DFT results

Formula & Symmetry & Theory & Reflectance (450 nm) [%] & Reflectance (550 nm) [%] & Reflectance (633 nm) [%] & Reflectance (650 nm) [%] \\
\hline
PdCuAuGa & Pmmm & r2SCAN & 51 & 56 & 56 & 56 \\
Rh2 Sn1 Sr2 & #43 & r2SCAN & 47 & 49 & 51 & 51 \\
La4O & Pm-3m & r2SCAN+rVV10 & 71 & 70 & 73 & 74 \\
Ca4 Ge3 Pd1 & #25 & r2SCAN & 45 & 47 & 42 & 42 \\
Au1 Cu2 Ga1 & #59 & r2SCAN & 53 & 59 & 73 & 75 \\
Fe3 Li2 O8 Pt1 & #166 & r2SCAN+U & 18 & 18 & 18 & 17 \\
Al2 Sc1 & #194 & r2SCAN & 54 & 58 & 59 & 59 \\
Bi1 N2 S1 Zr4 & #187 & r2SCAN & 52 & 57 & 60 & 60 \\
ZrCo4Zn8 & I4/mmm & r2SCAN & 52 & 51 & 56 & 57 \\
As1 Sc6 Se3 Si2 & #12 & r2SCAN & 36 & 39 & 44 & 44 \\
Hf1 Mg1 Rh4 Sc2 & #166 & r2SCAN & 33 & 44 & 56 & 57 \\
Al2 Mn1 Y1 & #63 & r2SCAN & 51 & 54 & 57 & 57 \\
Al1 Si2 Th2 & #71 & r2SCAN & 58 & 58 & 59 & 59 \\
Y4RhPd2 & R-3m & r2SCAN & 39 & 45 & 53 & 54 \\
Ni8 Ti1 Y3 & #160 & r2SCAN & 55 & 61 & 66 & 67 \\
As4 La2 Mg1 Rh3 & #115 & r2SCAN & 41 & 38 & 39 & 39 \\
ZrSnSe3S & Pmn21 & r2SCAN+rVV10 & 28 & 31 & 32 & 33 \\
Ge1 Rh6 Zn5 & #65 & r2SCAN & 50 & 51 & 48 & 48 \\
C1 In2 Ni6 & #123 & r2SCAN & 39 & 50 & 55 & 56 \\
As4 Au1 Sn5 & #139 & r2SCAN & 77 & 75 & 72 & 72 \\
Hf2 Rh3 Ti1 & #164 & r2SCAN & 36 & 32 & 41 & 46 \\
Ba1 In6 Sr1 & #187 & r2SCAN & 59 & 64 & 65 & 67 \\
B2 Fe1 Ni1 O6 & #148 & r2SCAN+U & 15 & 10 & 10 & 10 \\
Cu2 Ga1 Ir1 & #123 & r2SCAN & 46 & 53 & 61 & 62 \\